crystal  symmetry  functional  result  measured
MgSO4  Cmcm  r²SCAN+rVV10  density 3.07 g/cm³; energy above competing phases -92 meV/atom; cohesive energy 4.89 eV/atom  density 2.96 g/cm³ (orthorhombic); MgSO4 (phase not stated): cohesive energy 2708.1 kJ/mol (298.15 K, atomisation enthalpy at 298 K)
AgSnF6  I4/mmm  r2SCAN  density 3.88 g/cm³; cohesive energy 3.57 eV/atom  -